Calculations on Mg2MnIBr5 (Cm) (spins alternating (001) planes) with MS0 (remark: doubtful: it includes the strain energy of another functional's geometry) yield an E − EFM (FM-initialized reference) of -3.44 meV per Mn atom.
Calculations on tetragonal manganese palladium bismuth antimonide (Mn2Pd12BiSb) (I4/mmm, No. 139) (NM calculation) with WC (remark: doubtful: it includes the strain energy of another functional's geometry) yield an E − EFM (FM-initialized reference) of 1798 meV per Mn atom.
Calculations on cubic manganese silicide (Mn3Si) (Pm-3n, No. 223) (NM calculation) with LDA (remark: doubtful: it includes the strain energy of another functional's geometry) yield an E − EFM (FM-initialized reference) of -0.06 meV per Mn atom.